Calculations on ruthenium germanide (RuGe) (Pnma) with DFT-r2SCAN yield a ħω_p (intraband, unscreened) of 3.33 eV, a lowest bare plasma energy over all polarisations of 3.10 eV, a lowest bulk plasmon energy of 21.23 eV, a solar absorptance αs (opaque) of 50 %, a visible light transmittance of a 10 nm film of 23 % and a hyperbolic window width of 0.00 eV.
Calculations on La2CoAuN (P4/mmm) with DFT-r2SCAN yield a ħω_p (intraband, unscreened) of 3.49 eV, a lowest bulk plasmon energy of 10.55 eV, a plasmonic figure of merit −ε′/ε″ at 633 nm of 0.16, a solar absorptance αs (opaque) of 45 %, a visible light transmittance of a 10 nm film of 34 % and an average imaginary part of the interband relative permittivity (800–2500 nm) of 29.
With DFT-r2SCAN, we obtain for ScCuAuIn intermetallic (F-43m) a ħω_p (intraband, unscreened) of 5.07 eV, a lowest bulk plasmon energy of 12.36 eV, a plasmonic figure of merit −ε′/ε″ at 633 nm of 0.39, a solar absorptance αs (opaque) of 43 %, a visible light transmittance of a 10 nm film of 30 % and an average imaginary part of the interband relative permittivity (800–2500 nm) of 23.
Calculations on Sc5Al (P4/mmm) with DFT-r2SCAN yield a ħω_p (intraband, unscreened) of 2.28 eV, a lowest bare plasma energy over all polarisations of 1.12 eV, a lowest bulk plasmon energy of 13.33 eV, a plasmonic figure of merit −ε′/ε″ at 633 nm of 0.09, a solar absorptance αs (opaque) of 45 % and a visible light transmittance of a 10 nm film of 32 %.
Calculations on TiPd6Al2 intermetallic (C2/m) with DFT-r2SCAN yield a ħω_p (intraband, unscreened) of 3.95 eV, a lowest bare plasma energy over all polarisations of 3.45 eV, a plasmonic figure of merit −ε′/ε″ at 633 nm of 0.21, a solar absorptance αs (opaque) of 37 %, a visible light transmittance of a 10 nm film of 21 % and a hyperbolic window width of 0.00 eV.
With DFT-r2SCAN, we obtain for calcium ruthenium zinc carbide (CaRu2Zn2C) (P4/mmm) a ħω_p (intraband, unscreened) of 3.39 eV, a lowest bare plasma energy over all polarisations of 3.22 eV, a lowest bulk plasmon energy of 12.64 eV, a solar absorptance αs (opaque) of 49 %, a visible light transmittance of a 10 nm film of 28 % and a hyperbolic window width of 0.00 eV.
With DFT-r2SCAN, we obtain for titanium nickel hydride (TiNiH3) (Cmcm) a ħω_p (intraband, unscreened) of 3.57 eV, a lowest bare plasma energy over all polarisations of 3.21 eV, a lowest bulk plasmon energy of 19.80 eV, a solar absorptance αs (opaque) of 50 %, a visible light transmittance of a 10 nm film of 32 % and a hyperbolic window width of 0.00 eV.
With DFT-r2SCAN, we obtain for CaYIr2Al (Imm2) a ħω_p (intraband, unscreened) of 3.94 eV, a lowest bare plasma energy over all polarisations of 2.98 eV, a lowest bulk plasmon energy of 6.95 eV, a plasmonic figure of merit −ε′/ε″ at 633 nm of 0.01, a solar absorptance αs (opaque) of 48 % and a visible light transmittance of a 10 nm film of 36 %.